Crystal; Space group; System; Theory; Remark; Calculated band-gap energy [eV]
monoclinic Ca₃CeNp₂P₆ (calcium cerium neptunium phosphide); C2/m, #12; -; hybrid DFT (HSE06); -; 1.01
orthorhombic MgSc₂Hf intermetallic; Cmmm, #65; -; hybrid DFT (HSE06); -; 0.00
monoclinic Ti₂Rh₂BiSb (titanium rhodium bismuth antimonide); Pm, #6; -; hybrid DFT (HSE06); -; 1.35
Pt6Mn5Cu; C2/m; -; HSEsol; not the ground state; 0.00
hexagonal LiAuC₂ (lithium gold carbide); P6̄m2, #187; (112̄0)-oriented surface, 13.1 Å thick layer; HISS+SOC; -; 2.20
monoclinic Ra₂VBr₆ (radium vanadium bromide); P2₁/c, #14; -; hybrid DFT (HSE06); -; 4.15
wurtz-stannite MgCu₂SiSe₄; -; uniaxially strained by +0.5% along [010]; mBJ; -; 1.66
Cu2InGaS4; I-4; -; DFT (LDA); -; 0.45